First-principles data

[PBE+U] Na3LiInVO6 (P1): unit cell volume = 183.4 Å³, number of atoms in the cell = 12, volume per atom = 15.29 Å³
[GFN1-xTB (tight binding)] trigonal SiSn (P3m1): unit cell volume = 330.0 Å³, number of formula units Z = 6
[SevenNet-l3i5 (machine-learned potential)] W2Mo5 (I4/mmm): unit cell volume = 223.7 Å³, number of atoms in the cell = 14
[vdW-DF2] hexagonal Hg₃AsS₄Br (P6₃mc): unit cell volume (Z = 2) = 522.0 Å³, volume per atom = 29.00 Å³
[r²SCAN] Hf4Se (P2/c): unit cell volume (10 atoms) = 225.9 Å³
[r²SCAN] orthorhombic Ti₂ZnAl₃ (Cmmm): unit cell volume = 185.7 Å³, number of formula units Z = 2, volume per atom = 15.47 Å³
[r2SCAN+rVV10] rhombohedral NaBrF₂ (R-3m): unit cell volume (hexagonal axes, Z = 3) = 211.6 Å³
[optB86b-vdW] Pa2Al (R-3m): unit cell volume (hexagonal axes) = 203.7 Å³, number of formula units Z = 3
[r²SCAN] orthorhombic La₂PtSi₂Ge (Pmm2): unit cell volume (Z = 1) = 134.7 Å³
[r²SCAN] Sc2NiAs (Pmc21): unit cell volume (8 atoms) = 141.0 Å³
[r²SCAN] tetragonal Hf₅Re₃Hg₃ (P4/mmm): unit cell volume (22 atoms) = 425.3 Å³
[GGA-PBEsol] tetragonal YNi₂B₂C (I4/mmm): unit cell volume (12 atoms) = 126.6 Å³
[GGA-PBEsol] tetragonal Nb₂In₅ (P4/mbm): unit cell volume = 295.2 Å³, number of formula units Z = 2
[PET-MAD-S 1.6 (machine-learned potential)] orthorhombic RbCuZnSe₂ (Cmme): unit cell volume = 518.7 Å³, number of formula units Z = 4
[optB86b-vdW] Ni (Fm-3m): unit cell volume = 42.43 Å³, number of atoms in the cell = 4
[PET-OMat-S (machine-learned potential)] Hg2SSe (P3m1): unit cell volume (4 atoms) = 115.7 Å³, volume per atom = 28.92 Å³
[LAK] ScSn (Cmcm): unit cell volume (8 atoms) = 197.0 Å³, volume per atom = 24.63 Å³
[r²SCAN] orthorhombic RbGaH₂ (Pnma): unit cell volume = 317.1 Å³, number of atoms in the cell = 16, volume per atom = 19.82 Å³
[r2SCAN+D3(BJ)] trigonal SrHg₂SnO₅ (P3m1): unit cell volume (9 atoms) = 123.7 Å³
[MACE-MPA-0 (machine-learned potential)] orthorhombic Ni₆Al₅Si (Cmmm): unit cell volume (24 atoms) = 283.7 Å³
[SCAN] YAlO3 (Pnma): unit cell volume (20 atoms) = 202.6 Å³, volume per atom = 10.13 Å³
[r2SCAN+rVV10] trigonal TiSnS₂Se₂ (P-3m1): unit cell volume (6 atoms) = 137.2 Å³, volume per atom = 22.87 Å³
[GGA-PBEsol] tetragonal Sr₂H₂ClBr (P4mm): unit cell volume (Z = 1) = 119.7 Å³, volume per atom = 19.94 Å³
[TM] Nb2Au (Fmmm): unit cell volume = 208.2 Å³, number of atoms in the cell = 12, volume per atom = 17.35 Å³
[PET-OMat-S (machine-learned potential)] delafossite CuRhO₂: unit cell volume (hexagonal axes) = 143.8 Å³, number of atoms in the cell = 12, volume per atom = 11.99 Å³
[Stillinger-Weber (force field)] tetragonal Cd₆SeTe₅ (P-4m2): unit cell volume (Z = 1) = 394.5 Å³
[r²SCAN] triclinic Sr₃ZrO₅ (P1): unit cell volume = 580.0 Å³, number of formula units Z = 4
[r2SCAN+rVV10] monoclinic Li₂WO₃(TeO₃) (P2₁/c): unit cell volume = 477.2 Å³, number of formula units Z = 4, volume per atom = 11.93 Å³
[GGA-PBEsol] L12 MnNi3 (Pm-3m): unit cell volume = 43.01 Å³, number of formula units Z = 1
[r²SCAN] CaPtGa2Sn (Fmm2): unit cell volume (20 atoms) = 425.5 Å³
[TM] trigonal Pt₂CdGa₂ (P-3m1) (remark: doubtful: the cell isn't fully relaxed): unit cell volume (5 atoms) = 87.07 Å³
[TM] cubic HfAgZn₂ (F-43m): unit cell volume (16 atoms) = 259.0 Å³